First-principles data

- Ga2Al4As3Sb3 (space group P3m1, no. 156): PET-OMat-S (machine-learned potential) unit cell volume 323.7 Å³, number of formula units Z 1
- Ag2ZnO4 (space group I41/a): r²SCAN conventional cell volume (Z = 4) 323.6 Å³
- W3GaN (space group Pm-3m): PET-OMat-S (machine-learned potential) volume of the conventional unit cell 70.05 Å³, number of atoms in the cell 5, volume per atom 14.01 Å³
- Mn2FeSi (space group F-43m, no. 216): OFR2 (remark: not the ground state; doubtful) unit cell volume (Z = 4) 169.9 Å³
- MgCaAuAg (space group F-43m, no. 216): HISS cell volume V 347.4 Å³, number of formula units Z 4
- KScV3O5 (space group Pm, no. 6): HSE volume of the unit cell 227.8 Å³, number of atoms in the cell 20
- ScAlO3 (space group R3c, no. 161): MACE-MPA-0 (machine-learned potential) cell volume V (hexagonal axes, 30 atoms) 300.6 Å³
- HoRu2Si2 (space group I4/mmm): r²SCAN unit-cell volume (Z = 2) 163.7 Å³